Simulation summary

ScTiSbO6 [P-31c, no. 163], missing Sc atom (v_Sc) by hybrid DFT (HSE06) (remark: further charges may be stable) → double donor level (+2/+1) above Ev 1.11 eV, double donor level (+2/+1) below Ec 3.33 eV, transition level (+1/-3) above Ev 1.32 eV, transition level (+1/-3) below Ec 3.11 eV
HfTi2Ga [Cmcm, no. 63] by DFT (r2SCAN) → largest on-site spin moment (sphere-integrated) 0.60 μ_B
Ca3IrIn [Fmmm, no. 69] by DFT (r2SCAN) → bulk modulus B 45 GPa
CuIn0.375B0.625S2 [I-42d, no. 122], substitutionally disordered alloy by hybrid DFT (HSE06) → calculated Eg^SOC 2.47 eV
a-SiO2/Zr3Cu interface by r2SCAN with HSE06 band edges (remark: a learned potential made the glass; doubtful) → ΦBp 5.71 eV
ZnBeSe2 [Pmc2_1, no. 26] by DFT (r2SCAN) → zinc electric field gradient (Vzz) -1.12 ×10²¹ V/m², Zn-site field-gradient asymmetry parameter 0.11, magnitude of CQ(Zn) 3.31 MHz, highest pure quadrupole resonance frequency of zinc 0.991 MHz, beryllium electric field gradient (Vzz) 0.058 ×10²¹ V/m², Be-site field-gradient asymmetry parameter 0.83
SrCa3(CO3)4 [R32, no. 155] by DFT (r2SCAN) → calculated direct gap Eg^dir 5.61 eV
hexagonal ZrO by DFT (r2SCAN) → equilibrium crystal shape (ECS) elongation 1, equilibrium crystal shape (ECS) flatness 1.13, relative area of the most exposed facet family in the Wulff construction 58 %, surface energy weighted by Wulff facet area fractions 1.719 J m-2, nanoparticle formation energy (size 5 nm) -2.727 eV atom⁻¹, sphericity of the equilibrium crystal shape 0.93
Mg4Zr12C3N13 [R-3m, no. 166] by r2SCAN, from the optical spectrum → plasma frequency of the conduction electrons 4.81 eV
AlB2P2As, (100) film, about 9 Å thick (on the ordered crystal's own axes), with N for the outermost As by mTASK → mean density of states in a window of roughly ±0.2 eV centred on EF 0.080 states/eV per atom
CaCu6O8 [Fm-3m, no. 225] by DFT (r2SCAN) → volume-normalised absorption cross-section of a small spherical particle in water over 400–700 nm 19 μm²/μm³, volume-normalised absorption cross-section of a small spherical particle in water over 700–1350 nm 11 μm²/μm³
K2NaVCl6 [Fm-3m, no. 225] by r2SCAN+U+rVV10 → ΔHf -1.93 eV atom⁻¹
LaZnF5 [C2/c, no. 15] by DFT (r2SCAN) → lanthanum electric field gradient (Vzz) -6.09 ×10²¹ V/m², La-site field-gradient asymmetry parameter 0.35, magnitude of CQ(La) 30.4 MHz, highest pure quadrupole resonance frequency of lanthanum 6.42 MHz, zinc electric field gradient (Vzz) -4.82 ×10²¹ V/m², Zn-site field-gradient asymmetry parameter 0.55
PdAu14Sn [Amm2] by DFT (r2SCAN) → palladium 4d occupation number per atom 9.5, normalized first moment of the occupied Pd 4d projected density of states about EF -2.56 eV, gold 5d occupation number per atom 9.8, normalized first moment of the occupied Au 5d projected density of states about EF -4.36 eV, tin 5s occupation number per atom 1.6, normalized first moment of the occupied Sn 5s projected density of states about EF -7.71 eV
Fd-3m ZrMo2(100)/P4_2/mnm MgSb2O6(001) interface, fit 2 by r2SCAN+rVV10 (remark: this method failed a lab check: work of separation) → interface separation energy 5.00 J m-2
Li3HF2 [Immm] by RS-DDH → calculated minimum direct band gap 9.460 eV